ScCrSbO6 in Cc
functional: r²SCAN+U
phonon mean free path at 50% cumulative lattice thermal conductivity at 300 K (BTE, r2SCAN+U): 51.4 nm
4-phonon to total scattering rate ratio τ_4ph⁻¹/τ_tot⁻¹ for heat-carrying modes (phonon BTE, r2SCAN+U, 300 K): 2.8 %